Calculated properties

## LiAgP2S6 [C2/c]
r²SCAN shifted to the HSE06 gap results
refractive index at 589 nm (along b): 2.58
refractive index at 589 nm (at 41° from a): 2.59
refractive index at 589 nm (at 21° from c): 2.70

## Ag2O(SO4) [C2/m, monoclinic]
r²SCAN results
elastic constant (C44): 7.2 GPa
elastic constant (C55): 44.3 GPa
elastic constant (C66): 10.4 GPa
elastic constant (C15): 37.4 GPa
elastic constant (C25): 25.4 GPa
elastic constant (C35): 44.1 GPa

## Ca4MgNiSi2(211) surface [I4/mcm, tetragonal], spin-unpolarized
r²SCAN results
work function: 2.4 eV

## BaNbRuAs2 [I-4m2, tetragonal]
r²SCAN results
absorption of a small sphere in water (400 to 700 nm): 14 μm²/μm³
absorption of a small sphere in water (700 to 1350 nm): 6.3 μm²/μm³

## A15 Ta3Sn
r²SCAN results
states at Fermi level with spin-orbit coupling: 1.25 per eV per atom

## portlandite Ca(OH)2
r²SCAN+rVV10 shifted to the HSE06 gap results
onset of direct absorption at 1 per μm: 6.14 eV
theoretical onset above band gap: 0.01 eV
onset of direct absorption at 10 per μm: 7.03 eV
direct absorption at 589 nm: 0.00 per μm
efficiency of an ideal solar cell 0.5 μm thick by direct absorption: 0.0 %

## ordered Ba0.5Sr0.5MoO4 [I-4m2, tetragonal]
r²SCAN results
field gradient Vzz (Ba): 5.01 ×10²¹ V/m²
field gradient's asymmetry (Ba): 0.00
quadrupole coupling size (Ba): 28.6 MHz
highest NQR line (Ba): 14.3 MHz
field gradient Vzz (Sr): 1.58 ×10²¹ V/m²
field gradient's asymmetry (Sr): 0.00

## ZrSe2S [P2_1/m, monoclinic], evaluated at temperature T = 300 K
r²SCAN+rVV10 results
median free path (heat carriers): 61 nm
median speed (heat carriers): 2.3 km/s
median lifetime (heat carriers): 22 ps

## ZnSiN2 [I-42d], +0.5% biaxial strain in the (001) plane
PBEsol results
energy relative to the unstrained cell: 0.337 meV/atom
mean in-plane stress, positive in tension: 1.362 GPa

## YSiBO5 [P31], at 300 K
r²SCAN results
median free path (heat carriers): 18 nm
median speed (heat carriers): 3.8 km/s
median lifetime (heat carriers): 5.2 ps

## CaMnO2Cl [C2/m, monoclinic]
r²SCAN+U results
largest spin moment within a sphere: 3.25 μB

## Li2ZnSiS4(010) surface [Pc, monoclinic]
r²SCAN+rVV10 results
surface semilocal electron affinity: 2.63 eV
surface semilocal ionisation energy: 6.57 eV

## BaCuScSe3 [Cmcm, orthorhombic], Se 3d, reference: 2H-NbSe2, in space group 194
r²SCAN results
binding energy from the valence band top: 53.70 eV
binding energy shift: 0.60 eV
initial state part of the shift: -0.10 eV
screening part of the shift: 0.70 eV

## Zr2FePtSb2 [I-42d]
r²SCAN results
energy above hull: 0.0 meV/atom
cohesive energy: 5.30 eV/atom
density: 9.28 g/cm³
formation energy with spin-orbit coupling: -0.819 eV/atom

## SrZrO3(010) (Pnma)/Rh(100) (Fm-3m)
r²SCAN+rVV10 results
remark: an idealized interface; this method failed its lab check
inverse interface capacitance with frozen ions: -1.9 m²/F
added equivalent oxide thickness with frozen ions: -0.7 Å

## B2NP [P3m1, trigonal]
LDA results
lowest optical phonon at the zone centre (negative if imaginary): 271.5 cm⁻¹

## Y2Cu4InGe3 [P-4m2, tetragonal]
r²SCAN results
states at the Fermi level: 0.29 per eV per atom

## ordered Hg0.25Cd0.75Te [P-4m2, tetragonal]
r²SCAN+rVV10 and r²SCAN results
strongest Raman line: 75 cm-1
strongest Raman line percent of area: 25
strongest Raman line efficiency: 250 ×10⁻⁹ per cm per sr
total Raman efficiency: 1000 ×10⁻⁹ per cm per sr
mean electronic permittivity: 8.76

## monolayer GaTe stacked on monolayer BiI3
r²SCAN+rVV10 results
binding energy: 10.00 meV/Å²
spacing: 3.84 Å
interface dipole: -0.002 eV

## Cu7Zn2, film with its surfaces parallel to the (10-10) planes, ≈12 Å thick, Cu → Au substitution at the outermost Cu sites
PBEsol results
work function: 5.0 eV

## Al2O3(01-12) (R-3c)/ZnO2H2(001) (P2_12_12_1)
r²SCAN+rVV10 results
work of separation: 2.09 J/m²
shortest distance across: 1.86 Å
interface dipole: 0.55 eV

## rutile SnO2, (100) in-plane biaxial strain of +3%
r²SCAN results
lowest optical phonon at the zone centre (negative if imaginary): 140.2 cm⁻¹

## Ti3Fe2Co [P-3m1, trigonal]
r²SCAN results
plasma frequency: 3.76 eV
rms Fermi velocity: 4.17 ×10⁵ m/s
resistivity times mean free path: 15.4 ×10⁻¹⁶ Ω m²
lowest plasma frequency: 3.73 eV
highest plasma frequency: 3.77 eV
resistivity times mean free path along best axis: 15.3 ×10⁻¹⁶ Ω m²

## Sr3InAlSi2(010) surface [Imm2, orthorhombic], t_film = 7.2 Å
PET-OMAD-S (machine-learned potential) results
surface energy: 0.7 J/m²

## C15H17ClO [P21]
r²SCAN+rVV10 results
theoretical band gap: 2.9 eV

## V12RuSi3 [Pmmm]
r²SCAN results
permittivity at 633 nm (ε1): -6.4
permittivity at 633 nm (ε2): 30

## RhIr [C2/m, monoclinic]
r²SCAN results
colour CIELAB (L*): 88
colour CIELAB (a*): -2
colour CIELAB (b*): 2
colour CIELAB (C*): 2

## Ba2TaMoN5 [Cmc2_1, orthorhombic]
r²SCAN results
bulk modulus: 91 GPa

## Rb2PbZnF6 [Fm-3m], at 5 GPa
PBEsol results
theoretical smallest direct gap: 4.685 eV

## amorphous TiO2, Ru on Ti's site, mean over sites
r²SCAN results
remark: the same calculation in HSE06 failed its lab check; a learned potential made the glass
transition level above valence band (+2/+1): 0.76 eV
transition level above valence band (+1/0): 1.54 eV
transition level above valence band (0/-1): 2.08 eV
transition level above valence band (-1/-2): 2.55 eV

## CaAuInGa [Amm2, orthorhombic]
r²SCAN results
energy of formation: -0.6 eV per atom

## Rb3BS3 [P2_1/c, monoclinic]
r²SCAN+rVV10 results
bulk over shear modulus: 2.04
longitudinal sound speed: 3.14 km/s
transverse sound speed: 1.71 km/s
mean sound speed: 1.91 km/s
Debye temperature: 185 K
minimum lattice thermal conductivity: 0.39 W/(m K)